DFT results

Task: estimate the HSE result for the neutral V_Ge defect in Al₃PtY₃Ge₂ [#189] (27-atom supercell, elemental reference states) (remark: doubtful: it includes the strain energy of another functional's geometry).
Answer: formation enthalpy 2.20 eV

Q: What does GGA-PBEsol give for the neutral Se_Te defect (next to 3 Hg and 1 Zn) in Zn₃Hg₃Se₂Te₄ [#8] (36-atom supercell, elemental reference states)?
A: The formation enthalpy is -0.26 eV.